{"compound": "Na₄LiAgAl₂F₁₂", "space_group": "R3", "method": "a learned potential, harmonic, at constant volume, without any electrons' part, on a structure that the potential relaxed and DFT didn't", "harmonic heat capacity at 298 K by a learned potential [J/(mol K)]": 414}
{"compound": "CaB₂O₄", "space_group": "P6₃", "method": "a learned potential, harmonic, at constant volume, on a structure that the potential relaxed and DFT didn't", "harmonic heat capacity at 298 K by a learned potential [J/(mol K)]": 95.2, "observed": "CaB2O4 (Pbcn): heat capacity = 103.98 J/(mol K) (single crystal, 298 K)"}
{"compound": "L12 Pt₃Pb", "method": "a learned potential, harmonic, at constant volume, without any electrons' part, on a structure that the potential relaxed and DFT didn't", "harmonic heat capacity at 298 K by a learned potential [J/(mol K)]": 97.6}
{"compound": "TiPtCu₂", "space_group": "P2₁/m", "method": "PET-OMat, harmonic, at constant volume, on a structure that the potential relaxed and DFT didn't", "harmonic heat capacity at 298 K by a learned potential [J/(mol K)]": 94.4}
{"compound": "CuGe₃", "space_group": "P-3m1", "method": "PET-MAD, harmonic, at constant volume, on a structure that the potential relaxed and DFT didn't", "harmonic heat capacity at 298 K by a learned potential [J/(mol K)]": 92.8}
{"compound": "Mn3Co8Si5", "space_group": "Pm-3m", "method": "a learned potential, harmonic, at constant volume, without any electrons' part, on a structure that the potential relaxed and DFT didn't", "harmonic heat capacity at 298 K by a learned potential [J/(mol K)]": 350}
{"compound": "Ca₄MnO₅", "space_group": "I4/m", "method": "a learned potential, harmonic, at constant volume, without any electrons' part, on a structure that the potential relaxed and DFT didn't", "harmonic heat capacity at 298 K by a learned potential [J/(mol K)]": 208}
{"compound": "Ba₁₁BiCu₆W₆O₃₆", "space_group": "P1", "system": "element: Bi", "method": "a learned potential, harmonic, at constant volume, without any electrons' part, on a structure that the potential relaxed and DFT didn't", "harmonic heat capacity at 298 K by a learned potential [J/(mol K)]": 1212}